DFT results

Crystal, Symmetry, Case, Functional, Change in total cell magnetization due to one vacancy [Bohr magnetons]
Ca21HgSn6Te28, R-3, neutral Ca vacancy, DFT-r2SCAN, 0.00
SrNi₂Ge, "P6₃/mmc, #194", neutral Ni vacancy (V_Ni), DFT-r2SCAN, 0.00
Ba₄W₃TeO₁₆, "P4̄, #81", neutral O vacancy (V_O), DFT-r2SCAN, 0.00
ZnGa₂O₄, "R3̄, #148", neutral O vacancy (V_O), DFT-r2SCAN, 0.00
TiSn9O20, C2/m, neutral O vacancy, DFT-r2SCAN, 0.00
BiAlTe, "Pnma, #62", neutral Te vacancy (V_Te), r2SCAN+rVV10, 0.00